At the DFT (r2SCAN) level, MgPtCuGa (F-43m) shows a bare conduction-electron plasma energy Ep of 8.06 eV, a lowest bulk plasmon energy of 14.98 eV, a plasmonic quality factor −ε1/ε2 at 633 nm of 2.2, an αs (opaque sample) of 26 %, a visible transmittance T_vis at a film thickness of 10 nm of 58 % and a ⟨ε2^inter⟩ (800–2500 nm) of 19.

According to DFT (r2SCAN), ScMnPd2 (P4/mmm) has a bare conduction-electron plasma energy Ep of 4.48 eV, a lowest of the three principal unscreened plasma energies of 3.86 eV, a lowest bulk plasmon energy of 10.44 eV, a plasmonic quality factor −ε1/ε2 at 633 nm of 0.03, an αs (opaque sample) of 45 % and a visible transmittance T_vis at a film thickness of 10 nm of 35 %.

According to DFT (r2SCAN), SrMgPt2Ga2 (P-3m1) has a bare conduction-electron plasma energy Ep of 5.98 eV, a lowest of the three principal unscreened plasma energies of 2.87 eV, a lowest bulk plasmon energy of 13.53 eV, a plasmonic quality factor −ε1/ε2 at 633 nm of 0.24 and an αs (opaque sample) of 36 %.

At the DFT (r2SCAN) level, HfTi2InB (P4/mmm) shows a bare conduction-electron plasma energy Ep of 1.53 eV, a lowest bulk plasmon energy of 16.31 eV, an αs (opaque sample) of 51 %, a visible transmittance T_vis at a film thickness of 10 nm of 17 % and a ⟨ε2^inter⟩ (800–2500 nm) of 16.

According to DFT (r2SCAN), LaIr4B4 (P4_2/n) has a bare conduction-electron plasma energy Ep of 2.42 eV, an αs (opaque sample) of 51 %, a visible transmittance T_vis at a film thickness of 10 nm of 23 % and a ⟨ε2^inter⟩ (800–2500 nm) of 23.

According to DFT (r2SCAN), Nb15W (Cmmm) has a bare conduction-electron plasma energy Ep of 7.39 eV, a lowest of the three principal unscreened plasma energies of 6.75 eV, a lowest bulk plasmon energy of 10.56 eV, a plasmonic quality factor −ε1/ε2 at 633 nm of 0.11, an αs (opaque sample) of 31 % and a visible transmittance T_vis at a film thickness of 10 nm of 21 %.

At the DFT (r2SCAN) level, BaZn2In (R3m) shows a bare conduction-electron plasma energy Ep of 4.47 eV, a lowest of the three principal unscreened plasma energies of 2.80 eV, a lowest bulk plasmon energy of 9.56 eV, a plasmonic quality factor −ε1/ε2 at 633 nm of 0.65, an αs (opaque sample) of 42 % and a visible transmittance T_vis at a film thickness of 10 nm of 46 %.

According to DFT (r2SCAN), IrAgZn6 (Pmm2) has a bare conduction-electron plasma energy Ep of 5.92 eV, a lowest of the three principal unscreened plasma energies of 4.34 eV, a lowest bulk plasmon energy of 13.66 eV, a plasmonic quality factor −ε1/ε2 at 633 nm of 0.37, an αs (opaque sample) of 35 % and a visible transmittance T_vis at a film thickness of 10 nm of 27 %.

At the DFT (r2SCAN) level, Pd6CuZn2 (Fmmm) shows a bare conduction-electron plasma energy Ep of 6.16 eV, a lowest of the three principal unscreened plasma energies of 6.05 eV, a plasmonic quality factor −ε1/ε2 at 633 nm of 0.51, an αs (opaque sample) of 34 %, a visible transmittance T_vis at a film thickness of 10 nm of 29 % and a spectral width of the hyperbolic regime of 0.00 eV.

According to DFT (r2SCAN), tau-Ti3Ni20B6 has a bare conduction-electron plasma energy Ep of 2.58 eV, a lowest bulk plasmon energy of 9.70 eV, a plasmonic quality factor −ε1/ε2 at 633 nm of 0.11, an αs (opaque sample) of 40 %, a visible transmittance T_vis at a film thickness of 10 nm of 18 % and a ⟨ε2^inter⟩ (800–2500 nm) of 44.

According to DFT (r2SCAN), LaRh3PtB (P6/mmm) has a bare conduction-electron plasma energy Ep of 3.79 eV, a lowest of the three principal unscreened plasma energies of 3.10 eV, a lowest bulk plasmon energy of 9.84 eV, an αs (opaque sample) of 39 %, a visible transmittance T_vis at a film thickness of 10 nm of 19 % and a spectral width of the hyperbolic regime of 0.00 eV.

At the DFT (r2SCAN) level, MgTaB4 (P6/mmm) shows a bare conduction-electron plasma energy Ep of 5.70 eV, a lowest of the three principal unscreened plasma energies of 5.08 eV, a lowest bulk plasmon energy of 6.03 eV, an interband absorption onset energy of 0.58 eV, an αs (opaque sample) of 48 % and a visible transmittance T_vis at a film thickness of 10 nm of 29 %.

According to DFT (r2SCAN), HfAuGe2 (P4/nmm) has a bare conduction-electron plasma energy Ep of 4.86 eV, a lowest of the three principal unscreened plasma energies of 4.39 eV, a lowest bulk plasmon energy of 15.08 eV, a plasmonic quality factor −ε1/ε2 at 633 nm of 0.18, an αs (opaque sample) of 37 % and a visible transmittance T_vis at a film thickness of 10 nm of 19 %.

At the DFT (r2SCAN) level, Ca2Ag5 (Ibam) shows a bare conduction-electron plasma energy Ep of 4.46 eV, a lowest of the three principal unscreened plasma energies of 4.19 eV, a lowest bulk plasmon energy of 9.09 eV, a plasmonic quality factor −ε1/ε2 at 633 nm of 1.9, an αs (opaque sample) of 22 % and a visible transmittance T_vis at a film thickness of 10 nm of 48 %.

At the DFT (r2SCAN) level, Ba2Au17 (R-3m) shows a bare conduction-electron plasma energy Ep of 3.60 eV, a lowest of the three principal unscreened plasma energies of 3.03 eV, a plasmonic quality factor −ε1/ε2 at 633 nm of 0.91, an αs (opaque sample) of 33 %, a visible transmittance T_vis at a film thickness of 10 nm of 40 % and a spectral width of the hyperbolic regime of 0.00 eV.

According to DFT (r2SCAN), Pd7Sn (Fm-3m) has a bare conduction-electron plasma energy Ep of 3.59 eV, a plasmonic quality factor −ε1/ε2 at 633 nm of 0.59, an αs (opaque sample) of 32 %, a visible transmittance T_vis at a film thickness of 10 nm of 26 % and a ⟨ε2^inter⟩ (800–2500 nm) of 63.

According to DFT (r2SCAN), BaRu2C2 (Fddd) has a bare conduction-electron plasma energy Ep of 2.56 eV, a lowest of the three principal unscreened plasma energies of 1.76 eV, a lowest bulk plasmon energy of 12.75 eV, an αs (opaque sample) of 52 %, a visible transmittance T_vis at a film thickness of 10 nm of 23 % and a spectral width of the hyperbolic regime of 0.00 eV.